Calculated properties

formula; space group; case; theory; remark; result
Sc3In3ZrSe8; R-3m, no. 166; -; HSE06; -; calculated band gap 0.5 eV
V3Co2Rh3; Immm, no. 71; -; r²SCAN; -; "saturation magnetic polarisation Js 0.083 T; P(EF) 41 %"
NiFeTe; P-3m1; -; r²SCAN+rVV10; -; "Ni magnetic moment 0.47 μ_B; Fe magnetic moment 2.92 μ_B"
YScGa3; Cmcm, no. 63; -; r²SCAN; -; "abs. cross section per particle volume (small sphere in water, 400–700 nm) 17 μm²/μm³; abs. cross section per particle volume (small sphere in water, 700–1350 nm) 5.7 μm²/μm³"
Pd8Mn; I4/mmm, no. 139; -; r²SCAN; -; "transverse sound velocity vt of the polycrystalline aggregate 2.364 km/s; Debye temperature from elastic constants 321.1 K"
LuGa(BO3)2; R-3, no. 148; -; r²SCAN; -; "per-atom electron population of the occupied Lu(5d) states 1.1; Lu 5d-band center vs. VBM (occupied states) -3.21 eV; per-atom electron population of the occupied Lu(4f) states 14; Lu 4f-band center vs. VBM (occupied states) -1.79 eV; per-atom electron population of the occupied Ga(4s) states 0.5; Ga 4s-band center vs. VBM (occupied states) -6.44 eV"
Ni2MnTi3(PO4)6; R3; at 300 K; r²SCAN+U; -; "lattice thermal conductivity along the a axis 2.3 W m⁻¹ K⁻¹; κL along b 2.3 W m⁻¹ K⁻¹; c-axis phonon thermal conductivity kph 2.0 W m⁻¹ K⁻¹"
Ga2BN3; Imm2; -; GAM; -; harmonic mean of the directional hole effective masses 0.468 m_0
magnesium hexafluoroantimonate; P-1, no. 2; -; r²SCAN+rVV10; -; "frequency of the highest phonon mode 729 1/cm; maximum longitudinal phonon frequency at the Gamma point 729 1/cm; phonon band center 321 1/cm; Debye temperature from the mean phonon frequency 616 K; widest phononic band gap 84 1/cm; zero-point energy 59.7 meV per atom"
La3Fe2Ge4; C2/m; -; PBEsol; -; "distance from germanium to the closest atom in its first coordination shell 2.341 angstrom; longest Ge–X distance (X = first-shell neighbor) 2.370 angstrom"
hafnium silicate; I41/amd, no. 141; hafnium monovacancy (V_Hf); r²SCAN with HSE06 band edges; -; "E(-4/-3) - E_VBM 2.52 eV; E_CBM - E(-4/-3) 4.72 eV"
NaGdTiO4; Pbcm, no. 57; -; r²SCAN; -; "Néel transition temperature 2.8 K; T_MFA 6.5 K; θCW -14 K; width of the magnon spectrum 0.71 meV; highest magnon speed 0.28 km/s"
P2TeO6F2; P-3; holes; HSE06+SOC; -; "thermopower S with 1e+18 carriers/cm³ at 900 K 771 uV/K; thermopower S with 1e+19 carriers/cm³ at 900 K 573 uV/K; thermopower S with 1e+20 carriers/cm³ at 900 K 375 uV/K; thermopower S with 1e+21 carriers/cm³ at 900 K 182 uV/K"
Mn3Pd7; C2/m, no. 12; -; r²SCAN; -; V/N 15 Å^3/atom
ordered Cd0.5Zn0.5Te; Pmm2, no. 25; -; r²SCAN; -; ΔE relative to the I-42d configuration 8.384 meV per atom
PdPt3Si4; P-1; -4.5% uniaxial strain along [100], other dimensions held; r²SCAN; -; "D(E) averaged from about 0.4 eV below to about 0.4 eV above EF 0.227 states/eV per atom; strain energy 29.87 meV per atom; applied uniaxial stress (σ > 0 for tension) -15.21 GPa"
Zr2SiSb3; P-4m2, no. 115; -; r²SCAN; -; D(EF) 0.27 per eV per atom
LiGeBiSe3; Pm, no. 6; -; PBEsol; -; total energy with respect to the P3m1 configuration with 33% unlike-atom pairs 18.27 meV per atom
cesium dinitramide; Pca21, no. 29; (010)-oriented surface, top layer O, then O and O, from the bulk band edges; r²SCAN; -; surface ionisation energy 7.1 eV
La3SbN2; Pmmn; -; GW (G0W0@HSE06); -; "calculated smallest direct gap 0.37 eV; quasiparticle renormalization factor Z at the VBM 0.75; quasiparticle residue at the bottom of the conduction band 0.76; calculated band gap with SOC 0.39 eV; calculated SOC-corrected minimum direct gap 0.39 eV"
LaAuSi; Immm, no. 71; -; r²SCAN; -; "plasma frequency 2.41 eV; root-mean-square Fermi velocity 4.26 ×10⁵ m/s; interconnect figure of merit ρλ 40.8 ×10⁻¹⁶ Ω m²; smallest principal plasma frequency 2.36 eV; largest principal value of ωp 2.48 eV; product of resistivity and electron mean free path along the most favourable axis 34.5 ×10⁻¹⁶ Ω m²"
In7Te10; R32; -; r²SCAN+rVV10; without LO-TO splitting; maximum zone-center phonon frequency (no LO-TO splitting) 198 1/cm
Ge15C; P1, no. 1; neutral germanium monovacancy (V_Ge) (site 11 of 15), supercell size: 32 atoms; GFN1-xTB (tight binding); -; D(E) averaged from about 0.4 eV below to about 0.4 eV above EF 0.312 states/eV per atom
InSbS; Cm, no. 8; -; r²SCAN+rVV10; -; C46 7.4 GPa